Within r²SCAN+rVV10, Ca2La2Sb2N [I4/mmm] is found to have an average Bader volume of Ca of 13.2 Å³, an average Bader volume of La of 25.4 Å³, an average Bader volume of Sb of 46.9 Å³ and an average Bader volume of N of 17.1 Å³.
Within r2SCAN, Y6In5Al [Cmmm] is found to have an average Bader volume of Y of 18.5 Å³, an average Bader volume of In of 33.8 Å³ and an average Bader volume of Al of 31.8 Å³.
Within r2SCAN, Ac2MgIrO6 [P21/c] is found to have an average Bader volume of Mg of 4.3 Å³, an average Bader volume of Ac of 20.1 Å³, an average Bader volume of Ir of 11.6 Å³ and an average Bader volume of O of 12.1 Å³.
Within r2SCAN, Ga6Cu6Sc [Immm] is found to have an average Bader volume of Sc of 11.7 Å³, an average Bader volume of Cu of 12.8 Å³ and an average Bader volume of Ga of 15.3 Å³.